DFT results

ordered Hg<sub>0.5</sub>Zn<sub>0.5</sub>SnAs<sub>2</sub> [I-4] was studied in r2SCAN+rVV10, where its cell volume V equals 423.5 Å³, its number of atoms in the cell equals 16 and its volume per atom equals 26.47 Å³. Within r2SCAN, double perovskite Ba<sub>2</sub>O<sub>6</sub>OsY is found to have a unit-cell volume of 586.8 Å³ and a number of atoms in the cell of 40. Within r2SCAN, Pd<sub>2</sub>Sr [P6<sub>3</sub>/mmc] is found to have a unit cell volume of 243.6 Å³ and a number of formula units Z of 4. Al<sub>2</sub>NP [P3m1] was studied in r2SCAN, where its unit cell volume equals 59.77 Å³, its number of formula units Z equals 1 and its volume per atom equals 14.94 Å³. Hf4ZnIn2 [Cmmm] was studied in r2SCAN, where its volume of the unit cell (14 atoms) equals 301.6 Å³. Within r2SCAN, GaSi<sub>64</sub> [P-43m] is found to have a unit cell volume (Z = 1) of 1302 Å³ and a volume per atom of 20.03 Å³. ε-tricobalt nitride was studied in PBEsol, where its unit cell volume equals 73.79 Å³ and its number of atoms in the cell equals 8. AlScZr2 [P4mm] was studied in AM05, where its volume of the unit cell equals 83.38 Å³ and its number of formula units Z equals 1. Within PET-OMat-S+D3(BJ) (machine-learned potential), K<sub>2</sub>PdS<sub>2</sub> [Immm] is found to have a cell volume (Z = 2) of 234.9 Å³. Within SevenNet-0+D3(BJ) (machine-learned potential), GeInO<sub>7</sub>ScSi [P1] is found to have a cell volume V (11 atoms) of 136.7 Å³. Within PBEsol, KCdBi [P4/nmm] is found to have a unit-cell volume of 198.1 Å³, a number of formula units Z of 2 and a volume per atom of 33.02 Å³. Al<sub>6</sub>IrNi<sub>2</sub>PtRh<sub>2</sub> [I4mm] was studied in MACE-MPA-0 (machine-learned potential), where its unit-cell volume (24 atoms) equals 317.1 Å³. Within r2SCAN, AuCdCuGeS<sub>3</sub>Te [P1] is found to have a unit cell volume of 185.5 Å³ and a number of formula units Z of 1. AlTa4W5 [P4/mmm] was studied in PET-OMAD-S (machine-learned potential), where its volume of the conventional unit cell (10 atoms) equals 162.6 Å³. L12 Au<sub>3</sub>Pt [Pm-3m] was studied in PET-OMAD-S (machine-learned potential), where its cell volume equals 65.49 Å³ and its number of formula units Z equals 1. Within r2SCAN, BBeGdO<sub>4</sub> [P1] is found to have a volume of the unit cell (28 atoms) of 269.9 Å³.